Calculated properties

| Crystal | Symmetry | Case | Functional | a-axis lattice thermal conductivity of a single 100 nm grain [W/(m K)] | Intragranular κ$_{lat}$ along the b axis (grain size 100 nm) [W/(m K)] | Lattice thermal conductivity κ$_{L}$ of an individual 100 nm crystallite along the c axis [W/(m K)] |
|---|---|---|---|---|---|---|
| Ni$_{6}$O$_{7}$ | P-1 | 300 K | r2SCAN+U | 6.7 | 6.4 | 5.5 |